## CoLi3Cs2O4 (Ibam, no. 72)
PBE+U results
unit cell volume: 612.4 Å³
number of formula units Z: 4
volume per atom: 15.31 Å³

## CdMgSe2 (P3m1, no. 156)
MACE-MPA-0+D3(BJ) (machine-learned potential) results
unit cell volume: 110.2 Å³
number of formula units Z: 1

## InTl2Sc3Se6 (C2/m, no. 12)
r2SCAN results
unit cell volume: 622.8 Å³
number of formula units Z: 2
volume per atom: 25.95 Å³

## AlAu (P21/m, no. 11)
OFR2 results
unit cell volume: 135.1 Å³
number of formula units Z: 4

## CdKTlO2 (I4mm, no. 107)
r2SCAN results
unit cell volume (10 atoms): 214.1 Å³

## L12 Fe3Ga (Pm-3m)
PBEsol results
unit cell volume: 46.59 Å³
number of atoms in the cell: 4

## AlNbO4 (aluminum niobate) (I41md, no. 109)
r2SCAN+rVV10 results
unit cell volume: 246.0 Å³
number of formula units Z: 4

## Ir2TaMg (Pmmm, no. 47)
LDA results
unit cell volume: 59.75 Å³
number of atoms in the cell: 4
volume per atom: 14.94 Å³

## MoAsP (P2/c, no. 13)
PBEsol results
unit cell volume: 372.2 Å³
number of formula units Z: 8

## Pd2Te7 (R-3, no. 148)
r2SCAN+rVV10 results
unit cell volume (hexagonal axes): 713.3 Å³
number of formula units Z: 3

## tetradymite-type Bi2Se2Te
HSE06+D3(BJ) results
unit cell volume (hexagonal axes, 15 atoms): 433.4 Å³

## Al2In2Te3S3 (Cm, no. 8)
rVV10 results
unit cell volume: 573.1 Å³
number of formula units Z: 2

## PuSrK2F8 (I-4m2, no. 119)
r2SCAN results
unit cell volume (Z = 2): 392.4 Å³
volume per atom: 16.35 Å³

## Al3Au2Si5 (C2/c, no. 15)
r2SCAN results
unit cell volume: 3093 Å³
number of atoms in the cell: 160

## AgK5O2Po (P4/mmm, no. 123)
PET-MAD-S 1.6 (machine-learned potential) results
unit cell volume (Z = 1): 272.0 Å³

## Al4P2AsSb (Pmm2)
r2SCAN results
unit cell volume: 184.7 Å³
number of formula units Z: 1
volume per atom: 23.09 Å³

## Nb5WCo4 (P4/mmm)
PBEsol results
unit cell volume (10 atoms): 143.4 Å³

## ZnPb3S4 (R-3m, no. 166)
PBE+D3 results
unit cell volume (hexagonal axes, Z = 3): 567.9 Å³

## KFr2I3 (P-3m1, no. 164)
PBEsol results
unit cell volume: 318.8 Å³
number of atoms in the cell: 6

## In3SbSe2 (I4/mmm, no. 139)
HSE06 results
unit cell volume: 313.3 Å³
number of atoms in the cell: 12
volume per atom: 26.11 Å³

## CuTi (R-3m, no. 166)
PET-OMAD-S (machine-learned potential) results
unit cell volume (hexagonal axes, 6 atoms): 82.65 Å³
volume per atom: 13.78 Å³

## jacobsite (manganese ferrite)
optB86b-vdW results
unit cell volume (56 atoms): 588.6 Å³

## half-Heusler BiFeNb
revTPSS results
unit cell volume (12 atoms): 218.2 Å³

## SnMgSe2 (P4/mmm, no. 123)
PBE results
unit cell volume: 99.04 Å³
number of atoms in the cell: 4

## Pd5In (P-62m)
AM05 results
unit cell volume (Z = 1): 91.71 Å³
volume per atom: 15.28 Å³

## Cu4PdPa (F-43m, no. 216)
r2SCAN results
unit cell volume: 346.1 Å³
number of atoms in the cell: 24

## PdMg4Y (Cmcm, no. 63)
r2SCAN results
unit cell volume: 545.0 Å³
number of formula units Z: 4

## Al2ScSbTe6 (Pm, no. 6)
r2SCAN+D3 results
unit cell volume (Z = 2): 639.4 Å³

## MgAc2O2 (I4/mmm, no. 139)
r2SCAN results
unit cell volume: 281.2 Å³
number of atoms in the cell: 10
volume per atom: 28.12 Å³

## ordered In0.25Ga0.75As (Pm, no. 6)
r2SCAN results
unit cell volume: 193.0 Å³
number of atoms in the cell: 8

## PbTiO3 (lead titanate) (R3m, no. 160)
PBEsol+U results
unit cell volume (hexagonal axes): 184.8 Å³
number of formula units Z: 3

## W2IrRh3Al2 (Amm2)
PBEsol results
unit cell volume (Z = 2): 221.2 Å³